First-principles data

We ran r²SCAN+rVV10 on SrLaAgTe3 in P21/m and found that its volume is 33.7 Å^3/atom.

When Al2SiO5 in Pnnm (temperature: 300) is calculated with r2SCAN meta-GGA, the max. principal κ_L (300 K, BTE, r2SCAN) is 14.97 W m-1 K-1, the isotopically pure average lattice thermal conductivity at 300 K (r2SCAN, BTE) is 11.96 W m-1 K-1, the τ_4ph⁻¹/τ_tot⁻¹ for heat-carrying modes (r2SCAN-BTE, T = 300 K) is 5.8 %, the phonon mean free path at 50% cumulative lattice thermal conductivity at 300 K (BTE, r2SCAN) is 51.5 nm, the κ_L along a at 300 K (BTE, r2SCAN) is 7.84 W m-1 K-1 and the b-axis lattice thermal conductivity at 300 K from the Boltzmann transport equation with r2SCAN is 12.89 W m-1 K-1. Experimentally, it has a thermal conductivity of 7.57 W/(m K) (andalusite, polycrystal, 298 K).